crystal	method	work of separation [J/m²]	shortest distance across [Å]	interface dipole [eV]
Pm-3m KZnF3(100) on P-42m AgIn5Se8(001)	r2SCAN+rVV10	0.52	2.36	0.77